Computed values

Task: estimate the r²SCAN+U result for monoclinic CaCoF$_{5}$ in P2$_{1}$/c.
Answer: average Bader volume of Ca 11.7 Å3, average Bader volume of Co 7.2 Å3 and average Bader volume of F 15.6 Å3

Q: What does r²SCAN+rVV10 give for K2ZrSnTe4 in P2/m?
A: The average Bader volume of K is 22.5 Å3, the average Bader volume of Zr is 15.9 Å3, the average Bader volume of Sn is 24.5 Å3 and the average Bader volume of Te is 46.4 Å3.

Q: What does DFT-r2SCAN give for monoclinic BiPtO$_{3}$ in P2$_{1}$/m?
A: The average Bader volume of Bi is 17.2 Å3, the average Bader volume of Pt is 15.2 Å3 and the average Bader volume of O is 11.2 Å3.

Q: What does DFT-r2SCAN give for TbFe6Sn6 in Cmcm?
A: The average Bader volume of Tb is 16.9 Å3, the average Bader volume of Fe is 13.7 Å3 and the average Bader volume of Sn is 21.4 Å3.

Q: What does DFT-r2SCAN give for orthorhombic NdV$_{2}$O$_{6}$(IO$_{3}$) in Pbcm?
A: The average Bader volume of Nd is 16.0 Å3, the average Bader volume of V is 7.2 Å3, the average Bader volume of I is 15.0 Å3 and the average Bader volume of O is 15.3 Å3.

Task: estimate the r²SCAN+rVV10 result for monoclinic La$_{4}$ScTe$_{7}$ in Cm.
Answer: average Bader volume of La 23.8 Å3, average Bader volume of Sc 12.5 Å3 and average Bader volume of Te 43.2 Å3

Task: estimate the DFT-r2SCAN result for orthorhombic LaMg$_{4}$Co in Pmma.
Answer: average Bader volume of La 28.6 Å3, average Bader volume of Mg 14.3 Å3 and average Bader volume of Co 46.9 Å3

Q: What does DFT-r2SCAN give for hexagonal ErMn$_{6}$Sn$_{6}$ in P6/mmm?
A: The average Bader volume of Er is 17.0 Å3, the average Bader volume of Mn is 14.3 Å3 and the average Bader volume of Sn is 24.4 Å3.

Q: What does r²SCAN+U give for trigonal SrAlPuO$_{6}$ in P-31c?
A: The average Bader volume of Sr is 17.6 Å3, the average Bader volume of Al is 3.2 Å3, the average Bader volume of Pu is 13.1 Å3 and the average Bader volume of O is 15.4 Å3.

Task: estimate the DFT-r2SCAN result for tetragonal Nb$_{5}$GaGe$_{2}$ in I4/mcm.
Answer: average Bader volume of Nb 15.8 Å3, average Bader volume of Ga 16.2 Å3 and average Bader volume of Ge 19.2 Å3

Task: estimate the DFT-r2SCAN result for hexagonal Y$_{5}$In$_{3}$ in P6$_{3}$/mcm.
Answer: average Bader volume of Y 21.3 Å3 and average Bader volume of In 43.0 Å3

Q: What does DFT-r2SCAN give for tetragonal Hf$_{3}$CuZn$_{2}$ in P4/mmm?
A: The average Bader volume of Hf is 16.2 Å3, the average Bader volume of Cu is 18.1 Å3 and the average Bader volume of Zn is 18.7 Å3.